{"formula": "Ti5NbGaSnH2", "sg": "No. 123", "xc": "a learned potential, on a structure that the potential relaxed and DFT didn't", "V_MLIP (MLIP-relaxed geometry, not DFT-relaxed) [Å^3/atom]": 13.89, "MLIP formation energy (MLIP-relaxed structure, no DFT relaxation) [eV per atom]": -0.380, "energy relative to competing phases from a machine-learning potential, on a geometry optimized with the potential but not with DFT [meV/atom]": 45}